Computed values

Q: What does TM give for hexagonal barium dibromide?
A: The volume of the conventional unit cell is 298.9 Å³ and the number of atoms in the cell is 9.

Task: estimate the DFT (r2SCAN) result for tetragonal tantalum digermanide (space group No. 139).
Answer: cell volume 96.53 Å³, number of atoms in the cell 6 and volume per atom 16.09 Å³

Task: estimate the OFR2 result for hexagonal Zr6NiGa2 (space group No. 189).
Answer: conventional cell volume 175.4 Å³ and number of atoms in the cell 9

Q: What does DFT (r2SCAN) give for orthorhombic SiGe (space group No. 38)?
A: The unit cell volume is 341.7 Å³ and the number of formula units Z is 8.

Q: What does DFT (PBE) give for Sn2GeC (space group P3m1)?
A: The unit-cell volume (Z = 1) is 90.77 Å³.

Task: estimate the DFT-LDA result for PdAl2 (space group Fm-3m).
Answer: unit cell volume 200.2 Å³, number of atoms in the cell 12 and volume per atom 16.68 Å³

Q: What does HISS give for cubic ZrMnIrGe (space group No. 216)?
A: The volume of the conventional unit cell (Z = 4) is 235.5 Å³.

Q: What does r2SCAN+D3(BJ) give for CuPt-ordered Ga2PAs?
A: The conventional cell volume (hexagonal axes, 12 atoms) is 254.0 Å³.

Task: estimate the vdW-DF3-opt2 result for monoclinic RbKGe2H6 (space group No. 6).
Answer: unit cell volume 168.4 Å³ and number of formula units Z 1

Task: estimate the DFT (r2SCAN) result for tetragonal C3A (space group No. 139).
Answer: unit cell volume (Z = 2) 252.3 Å³

Q: What does DFT (PBE) give for cubic In4As3P (space group No. 215)?
A: The unit-cell volume (8 atoms) is 230.5 Å³ and the volume per atom is 28.82 Å³.

Q: What does r2SCAN+rVV10 give for RbAg4As2 (space group P63/mmc)?
A: The unit-cell volume is 318.5 Å³ and the number of formula units Z is 2.

Task: estimate the r2SCANh result for triclinic Ni8CrNb15O48 (space group No. 1).
Answer: cell volume V 789.8 Å³, number of formula units Z 1 and volume per atom 10.97 Å³

Task: estimate the MS0 result for monoclinic Ag2HgSnS3Se (space group No. 8).
Answer: unit cell volume 408.7 Å³ and number of atoms in the cell 16

Task: estimate the MACE-MPA-0+D3(BJ) (machine-learned potential) result for Ca4Se3Te (space group Cm).
Answer: cell volume V 595.3 Å³, number of atoms in the cell 16 and volume per atom 37.21 Å³

Task: estimate the MACE-MPA-0 (machine-learned potential) result for CoPdZn2N (space group P4/mmm).
Answer: cell volume V (5 atoms) 62.31 Å³

Q: What does DFT (PBEsol) give for cubic TaNi2In (space group No. 225)?
A: The unit-cell volume is 227.0 Å³, the number of formula units Z is 4 and the volume per atom is 14.18 Å³.

Q: What does hybrid DFT (HSE06) give for hexagonal CrGa2 (space group No. 191)?
A: The cell volume (3 atoms) is 49.79 Å³.

Task: estimate the DFT (r2SCAN) result for Na6AlAs3 (space group P63/m).
Answer: conventional cell volume (Z = 2) 505.2 Å³ and volume per atom 25.26 Å³

Q: What does PBE+SOC give for cubic zirconium(IV) oxide (space group No. 225)?
A: The conventional cell volume (Z = 4) is 134.0 Å³.

Task: estimate the hybrid DFT (HSE06) result for tetragonal In2GeTe (space group No. 122).
Answer: cell volume V (Z = 4) 524.8 Å³ and volume per atom 32.80 Å³

Task: estimate the DFT (r2SCAN) result for rhombohedral Ca2BiI (space group No. 166).
Answer: unit cell volume (hexagonal axes) 432.5 Å³ and number of atoms in the cell 12

Q: What does DFT (r2SCAN) give for orthorhombic Tb2FeNiSi2 (space group No. 31)?
A: The volume of the unit cell is 209.8 Å³ and the number of formula units Z is 2.

Task: estimate the PET-MAD-S 1.6 (machine-learned potential) result for orthorhombic MoTl2B2 (space group No. 44).
Answer: unit cell volume (10 atoms) 172.3 Å³

Task: estimate the DFT (PBEsol) result for tetragonal CaMgW2O8 (space group No. 82).
Answer: unit cell volume 284.0 Å³ and number of atoms in the cell 24

Q: What does PBE+D3(BJ) give for monoclinic WHf2MoS5Se3 (space group No. 6)?
A: The volume of the unit cell (12 atoms) is 241.8 Å³.

Q: What does DFT (PBEsol) give for monoclinic Nb8Al (space group No. 12) (remark: doubtful: it relaxed to a cell whose proportions differ from the given one's by over 8%)?
A: The volume of the conventional unit cell is 311.2 Å³ and the number of formula units Z is 2.

Q: What does rev-vdW-DF2 give for orthorhombic WMoS4 (space group No. 51)?
A: The cell volume V (12 atoms) is 215.0 Å³.

Task: estimate the DFT (r2SCAN) result for hexagonal Zr2TcAl3 (space group No. 194).
Answer: cell volume 208.7 Å³ and number of formula units Z 2

Task: estimate the DFT (PBEsol) result for low cristobalite (silicon(IV) oxide).
Answer: cell volume V (Z = 4) 159.2 Å³

Task: estimate the PET-OMATPES (a learned potential that was trained on r2SCAN), at its own relaxed structure and not DFT's result for D024 HfPd3.
Answer: unit cell volume (16 atoms) 252.2 Å³

Task: estimate the DFT (r2SCAN) result for rhombohedral Ga4B3N7 (space group No. 160).
Answer: volume of the unit cell (hexagonal axes) 378.7 Å³ and number of atoms in the cell 42